tantalum platinum sulfide Ta2PtS6 (space group No. 12) / hybrid DFT (HSE06) / calculated SOC-corrected band gap: 0.00 eV